Computed values

r²SCAN-L run on K2MgZn2Se4 (space group C2/m) finished: unit-cell volume = 449.6 Å³, number of formula units Z = 2
SevenNet-l3i5 (machine-learned potential) run on Sc2In2GaN5 (space group C2/m) finished: unit-cell volume = 237.5 Å³, number of formula units Z = 2, volume per atom = 11.87 Å³
GGA-PBEsol run on Lu2Se (space group P6_3/mmc) finished: unit-cell volume (Z = 2) = 148.4 Å³
PET-MAD-S 1.6 (machine-learned potential) run on In2GaP3 (space group I-4m2) finished: unit-cell volume (Z = 2) = 285.5 Å³
r²SCAN run on GaBP2 (space group P3m1) finished: unit-cell volume = 126.4 Å³, number of atoms in the cell = 8
GGA-PBEsol run on B2 AlCo (space group Pm-3m) finished: unit-cell volume = 22.49 Å³, number of formula units Z = 1
PET-MAD-S 1.6 (machine-learned potential) run on In2AlSb3 (space group Imm2) finished: unit-cell volume = 396.4 Å³, number of formula units Z = 2
r²SCAN+rVV10 run on SrZnSi (space group P6_3/mmc) finished: unit-cell volume = 141.7 Å³, number of formula units Z = 2
r²SCAN run on LaIr4Si2 (space group P4_2/mnm) finished: unit-cell volume = 227.8 Å³, number of formula units Z = 2, volume per atom = 16.27 Å³
r²SCAN run on Ni4In5Sn3 (space group P-43m) finished: unit-cell volume = 234.3 Å³, number of formula units Z = 1
r²SCAN run on Ba2Cu2O3 (space group C2/m) finished: unit-cell volume = 295.5 Å³, number of formula units Z = 2, volume per atom = 21.11 Å³
PBEsol+SOC run on Na2SnAs2 (space group P-3m1) finished: unit-cell volume (Z = 1) = 120.3 Å³